Calculated properties

When Al<sub>3</sub>Ir<sub>2</sub>NiZr<sub>2</sub>Hf (space group Amm2, orthorhombic) is calculated with DFT (r2SCAN), the asymmetry parameter of the electric field gradient at Hf is 0.12, the electric field gradient V<sub>zz</sub> at Zr is 6.60 ×10²¹ V/m² and the asymmetry parameter of the electric field gradient at Zr is 0.29. We ran DFT (r2SCAN) on Hg<sub>2</sub>LuGd (space group P4/mmm, tetragonal) and found that its asymmetry parameter of the electric field gradient at Gd is 0.00, its electric field gradient V<sub>zz</sub> at Lu is 3.23 ×10²¹ V/m² and its asymmetry parameter of the electric field gradient at Lu is 0.00. When Pa<sub>4</sub>TlLi<sub>3</sub>S<sub>12</sub> (space group Im-3, cubic) is calculated with DFT (r2SCAN), the asymmetry parameter of the electric field gradient at Pa is 0.00, the electric field gradient V<sub>zz</sub> at S is 0.62 ×10²¹ V/m², the asymmetry parameter of the electric field gradient at S is 0.22, the unsigned quadrupole coupling constant (QCC) of S is 1.04 MHz and the frequency of the uppermost S NQR line is 0.522 MHz. We ran DFT (r2SCAN) on Pt<sub>2</sub>LaB<sub>2</sub>C (space group I4/mmm, tetragonal) and found that its asymmetry parameter of the electric field gradient at C is 0.00. We ran r2SCAN+rVV10 on Li<sub>3</sub>N<sub>12</sub>H<sub>36</sub>AsSe<sub>4</sub> (space group I-43m, cubic) and found that its asymmetry parameter of the electric field gradient at N is 0.13, its unsigned quadrupole coupling constant (QCC) of N is 3.58 MHz, its frequency of the uppermost N NQR line is 2.80 MHz, its electric field gradient V<sub>zz</sub> at Se is 51.4 ×10²¹ V/m² and its asymmetry parameter of the electric field gradient at Se is 0.00. We ran r2SCAN+rVV10 on SrRbBr<sub>3</sub> (space group R-3, rhombohedral) and found that its asymmetry parameter of the electric field gradient at Br is 0.72, its unsigned quadrupole coupling constant (QCC) of Br is 23.9 MHz and its frequency of the uppermost Br NQR line is 12.9 MHz. We ran r2SCAN+U on ZrNiF<sub>6</sub> (space group Fm-3m, cubic) and found that its asymmetry parameter of the electric field gradient at F is 0.00. We ran DFT (r2SCAN) on Pt<sub>6</sub>Ba<sub>2</sub>SiB (space group R-3m, rhombohedral) and found that its asymmetry parameter of the electric field gradient at B is 0.00 and its frequency of the uppermost B NQR line is 0.200 MHz. We ran r2SCAN+rVV10 on Bi<sub>2</sub>PbTe<sub>2</sub>Se<sub>2</sub> (space group R-3m, rhombohedral) and found that its asymmetry parameter of the electric field gradient at Te is 0.00, its electric field gradient V<sub>zz</sub> at Se is 2.10 ×10²¹ V/m² and its asymmetry parameter of the electric field gradient at Se is 0.00.